Compound	Space group	Method	Result
Sc3AsSe2	No. 71	r²SCAN	mean Sc Bader volume 11.4 Å^3; mean As Bader volume 30.0 Å^3; mean Se Bader volume 29.3 Å^3
ScMg3Ag	No. 62	r²SCAN	mean Sc Bader volume 18.1 Å^3; mean Mg Bader volume 14.8 Å^3; mean Ag Bader volume 44.5 Å^3
Ca2AgAl3	P63/mmc	r²SCAN	mean Ca Bader volume 14.5 Å^3; mean Ag Bader volume 29.0 Å^3; mean Al Bader volume 22.7 Å^3
CaHfF6	Fm-3m	r²SCAN	mean Ca Bader volume 12.0 Å^3; mean Hf Bader volume 9.8 Å^3; mean F Bader volume 17.8 Å^3
Cs3(BF4)F2	No. 36	r²SCAN	mean Cs Bader volume 38.4 Å^3; mean B Bader volume 1.0 Å^3; mean F Bader volume 18.1 Å^3
Ca2Ni3CuSi4	No. 115	r²SCAN	mean Ca Bader volume 12.4 Å^3; mean Ni Bader volume 15.6 Å^3; mean Cu Bader volume 14.5 Å^3; mean Si Bader volume 16.4 Å^3
SbN2Te2	No. 12	r²SCAN+rVV10	mean Sb Bader volume 23.0 Å^3; mean N Bader volume 19.2 Å^3; mean Te Bader volume 41.7 Å^3
Sr5AlI5	No. 12	r²SCAN+rVV10	mean Sr Bader volume 22.8 Å^3; mean Al Bader volume 64.1 Å^3; mean I Bader volume 56.0 Å^3
tungsten(VI) oxytetrachloride	No. 79	r²SCAN+rVV10	mean W Bader volume 10.3 Å^3; mean O Bader volume 13.5 Å^3; mean Cl Bader volume 28.7 Å^3
TaV14W	Cmmm	r²SCAN	mean Ta Bader volume 18.3 Å^3; mean V Bader volume 13.0 Å^3; mean W Bader volume 21.4 Å^3
Rb2CmNb2O7	No. 63	r²SCAN	mean Rb Bader volume 24.3 Å^3; Bader basin volume averaged over Cm sites 16.8 Å^3; mean Nb Bader volume 9.6 Å^3; mean O Bader volume 13.6 Å^3
Zr4Al3C6	No. 194	r²SCAN	mean Zr Bader volume 11.6 Å^3; mean Al Bader volume 4.2 Å^3; mean C Bader volume 16.9 Å^3
CePaCo2P2	P-3m1	r²SCAN	mean Ce Bader volume 19.1 Å^3; mean Pa Bader volume 19.2 Å^3; mean Co Bader volume 13.5 Å^3; mean P Bader volume 18.2 Å^3
Te7O6F30	No. 2	r²SCAN+rVV10	mean Te Bader volume 7.7 Å^3; mean O Bader volume 13.2 Å^3; mean F Bader volume 14.3 Å^3
Sc5Ag4Si6	Immm	r²SCAN	mean Sc Bader volume 11.7 Å^3; mean Ag Bader volume 20.4 Å^3; mean Si Bader volume 20.7 Å^3
C26H36N2O2	No. 2	r²SCAN+rVV10	mean C Bader volume 9.0 Å^3; mean H Bader volume 6.3 Å^3; mean O Bader volume 16.1 Å^3; mean N Bader volume 9.5 Å^3
Y2Pd2Pt4Si	I4/mmm	r²SCAN	mean Y Bader volume 13.9 Å^3; mean Pd Bader volume 18.4 Å^3; mean Pt Bader volume 22.0 Å^3; mean Si Bader volume 7.0 Å^3
VGe	No. 198	r²SCAN	mean V Bader volume 11.0 Å^3; mean Ge Bader volume 17.4 Å^3
FeNi3Rh	P1	r²SCAN	mean Fe Bader volume 10.3 Å^3; mean Ni Bader volume 11.0 Å^3; mean Rh Bader volume 14.8 Å^3
SrHf2F11	No. 72	r²SCAN	mean Sr Bader volume 16.3 Å^3; mean Hf Bader volume 9.6 Å^3; mean F Bader volume 15.5 Å^3
Ca2PtZn4Ga3	No. 115	r²SCAN	mean Ca Bader volume 14.2 Å^3; mean Pt Bader volume 25.6 Å^3; mean Zn Bader volume 17.5 Å^3; mean Ga Bader volume 20.9 Å^3
Ba3CoO5	No. 140	r²SCAN+U	mean Ba Bader volume 23.2 Å^3; mean Co Bader volume 8.8 Å^3; mean O Bader volume 15.3 Å^3
BaNiCuP2	I-4m2	r²SCAN	mean Ba Bader volume 25.2 Å^3; mean Ni Bader volume 12.8 Å^3; mean Cu Bader volume 12.3 Å^3; mean P Bader volume 21.9 Å^3
ZnBeTe2	No. 160	r²SCAN+rVV10	mean Zn Bader volume 16.2 Å^3; mean Be Bader volume 3.3 Å^3; mean Te Bader volume 40.8 Å^3
dibarium ferrite	No. 74	r²SCAN+U	mean Ba Bader volume 22.5 Å^3; mean Fe Bader volume 9.4 Å^3; mean O Bader volume 13.7 Å^3
Mn2Fe3Al3	No. 71	r²SCAN	mean Mn Bader volume 13.8 Å^3; mean Fe Bader volume 15.6 Å^3; mean Al Bader volume 10.2 Å^3
Ba2Gd2Si4O13	No. 15	r²SCAN	mean Ba Bader volume 23.7 Å^3; mean Gd Bader volume 14.4 Å^3; mean Si Bader volume 2.8 Å^3; mean O Bader volume 15.4 Å^3
ScHfSnC	No. 186	r²SCAN	mean Sc Bader volume 10.9 Å^3; mean Hf Bader volume 13.8 Å^3; mean Sn Bader volume 30.1 Å^3; mean C Bader volume 16.1 Å^3
TaVMoRu	P4mm	r²SCAN	mean Ta Bader volume 14.0 Å^3; mean V Bader volume 10.4 Å^3; mean Mo Bader volume 17.2 Å^3; mean Ru Bader volume 18.7 Å^3
La2RhAuGa	No. 11	r²SCAN	mean La Bader volume 23.2 Å^3; mean Rh Bader volume 24.1 Å^3; mean Au Bader volume 31.3 Å^3; mean Ga Bader volume 18.6 Å^3
MgZnTi2O6	R3	r²SCAN	mean Mg Bader volume 4.7 Å^3; mean Zn Bader volume 8.9 Å^3; mean Ti Bader volume 6.9 Å^3; mean O Bader volume 12.5 Å^3
Sr2CaAg3Bi4	No. 115	r²SCAN+rVV10	mean Sr Bader volume 22.8 Å^3; mean Ca Bader volume 15.3 Å^3; mean Ag Bader volume 26.3 Å^3; mean Bi Bader volume 39.1 Å^3